With PBEsol+DMFT, we obtain for a (100)-oriented Zr₂Ni₂Sn surface (P4₂/mnm) (7.0 Å film) a γ_el of 14.135 mJ/(mol K²). Calculations on Mo₄Au₃O₁₂ (Im3̄) (-2% biaxial strain in the (001) plane) with PBEsol+DMFT yield a γ_el of 18.20 mJ/(mol K²). With PBEsol+DMFT, we obtain for Y2MnNi3Ge4 (C222) a γ_el of 20.90 mJ/(mol K²). Calculations on Cu₃Nb₂S₈ (P3̄m1) with PBEsol+DMFT yield a γ_el of 26.39 mJ/(mol K²). Calculations on V₄GePN₂ (P6̄m2) with PBEsol+DMFT yield a γ_el of 19.680 mJ/(mol K²). Calculations on CaNi₂SiAs (I4mm) with PBEsol+DMFT yield a γ_el of 8.570 mJ/(mol K²). Calculations on NbRhSb (F4̄3m) with PBEsol+DMFT yield a γ_el of 16.296 mJ/(mol K²). Calculations on RhCo3 (Pm-3m) with PBEsol+DMFT yield a γ_el of 46.92 mJ/(mol K²).